DFT results

crystal  space group  functional  ε_∞  index of refraction  birefringence  optical reflectivity at photon energies below E_g  electronic polarizability α_e [Å³ per formula unit]
Au1 Ba1 La1 S2 Se1  Cmcm  HSE06 hybrid DFT  6.15  2.48  0.194  0.181  24.3